CoTe$_6$O$_{13}$ in P$\bar{1}$
functional: r²SCAN+U
V$_{zz}$(Co): 8.28 ×10²¹ V/m²
EFG asymmetry parameter η at the Co site: 0.54
absolute value of eQV_zz/h at the cobalt nucleus: 84.1 MHz
highest-frequency Co NQR line: 17.5 MHz